Calculated properties

We ran PBEsol+DMFT on Co3Ni [Pm-3m] and found that its electronic specific-heat coefficient γ is 81.20 mJ/(mol K²).